Simulation summary

r2SCAN predicts that a random solid solution of Ta1.5Cr1.5B4 (Immm) has a mean magnitude of ms(Cr) inside atomic spheres of 1.73 μB.